Calculated properties

We ran DFT-PBEsol on tetragonal C$_2$NbZr (P4/mmm, no. 123) and found that its unit-cell volume (Z = 1) is 47.37 Å³.
When rhombohedral Al$_4$CdP$_4$Te (R3m, no. 160) is calculated with hybrid DFT (HSE06), the unit-cell volume (hexagonal axes) is 680.9 Å³ and the number of formula units Z is 3.
We ran MACE-MPA-0 (machine-learned potential) on tetragonal N$_3$Ti$_2$Zr (I4/mmm, no. 139) and found that its unit-cell volume is 127.9 Å³ and its number of formula units Z is 2.
We ran r²SCAN+rVV10 on monoclinic (H$_3$O)Br·H$_2$O (Cm, no. 8) and found that its unit-cell volume (16 atoms) is 168.3 Å³ and its volume per atom is 10.52 Å³.
When orthorhombic AgMo (Cmmm, no. 65) is calculated with MACE-MPA-0 (machine-learned potential), the unit-cell volume is 66.21 Å³ and the number of formula units Z is 2.
We ran DFT (r2SCAN) on orthorhombic CuIn$_2$N$_5$Si$_2$ (Aea2, no. 41) and found that its unit-cell volume is 490.8 Å³ and its number of formula units Z is 4.
When hexagonal Cr$_3$KS$_3$ (P6$_3$/m, no. 176) is calculated with DFT (r2SCAN), the unit-cell volume is 290.8 Å³, the number of atoms in the cell is 14 and the volume per atom is 20.77 Å³.
When orthorhombic Ba$_4$S$_2$SeTe (Pmmm, no. 47) is calculated with MACE-MPA-0 (machine-learned potential), the unit-cell volume is 298.2 Å³ and the number of formula units Z is 1.